Computed values

| Crystal | Space group | Theory | Result |
|---|---|---|---|
| Sr₆AgAu₂N | P2₁/c, monoclinic | r²SCAN | ΔE_hull 69 meV per atom; cohesive energy E_c 3.07 eV atom⁻¹; DOS(E_F) 0.53 per eV per atom; Sommerfeld parameter γ from the bare DOS at E_F 12.5 mJ/(mol K²); theoretical density 5.45 g/cc; formation energy E_f calculated with spin–orbit coupling (SOC) -0.541 eV atom⁻¹ |
| CaCuAs₂ | Cmcm, orthorhombic | r²SCAN | ΔE_hull 72 meV per atom; cohesive energy E_c 3.57 eV atom⁻¹; DOS(E_F) 0.27 per eV per atom; Sommerfeld parameter γ from the bare DOS at E_F 2.52 mJ/(mol K²); theoretical density 5.31 g/cc |
| PdPtBi | C2/m | r²SCAN | ΔE_hull 39 meV per atom; cohesive energy E_c 4.21 eV atom⁻¹; DOS(E_F) 0.51 per eV per atom; Sommerfeld parameter γ from the bare DOS at E_F 3.60 mJ/(mol K²); theoretical density 14.05 g/cc; formation energy E_f calculated with spin–orbit coupling (SOC) -0.103 eV atom⁻¹ |
| Y2CoAgC | P4/mmm | r²SCAN | ΔE_hull 0.0 meV per atom; cohesive energy E_c 5.07 eV atom⁻¹; DOS(E_F) 0.43 per eV per atom; Sommerfeld parameter γ from the bare DOS at E_F 5.00 mJ/(mol K²); theoretical density 6.46 g/cc |
| Ce₂FePt₃Si₄ | P4̄m2, tetragonal | r²SCAN | ΔE_hull 0.0 meV per atom; cohesive energy E_c 5.86 eV atom⁻¹; DOS(E_F) 0.55 per eV per atom; Sommerfeld parameter γ from the bare DOS at E_F 13.1 mJ/(mol K²); theoretical density 9.80 g/cc; formation energy E_f calculated with spin–orbit coupling (SOC) -1.028 eV atom⁻¹ |
| Cr₄Ni₁₅Ga | P4/mmm, tetragonal | r²SCAN | ΔE_hull 17 meV per atom; cohesive energy E_c 4.37 eV atom⁻¹; DOS(E_F) 1.01 per eV per atom; Sommerfeld parameter γ from the bare DOS at E_F 47.6 mJ/(mol K²); theoretical density 8.75 g/cc |
| Y₄AsTe₃ | I4/mmm, tetragonal | r2SCAN+rVV10 | ΔE_hull 56 meV per atom; cohesive energy E_c 5.12 eV atom⁻¹; DOS(E_F) 0.41 per eV per atom; Sommerfeld parameter γ from the bare DOS at E_F 7.76 mJ/(mol K²); theoretical density 6.05 g/cc; formation energy E_f calculated with spin–orbit coupling (SOC) -1.620 eV atom⁻¹ |
| HfTiZn₃ | Cmcm, orthorhombic | r²SCAN | ΔE_hull 52 meV per atom; cohesive energy E_c 3.32 eV atom⁻¹; DOS(E_F) 0.63 per eV per atom; Sommerfeld parameter γ from the bare DOS at E_F 7.45 mJ/(mol K²); theoretical density 8.65 g/cc; formation energy E_f calculated with spin–orbit coupling (SOC) -0.226 eV atom⁻¹ |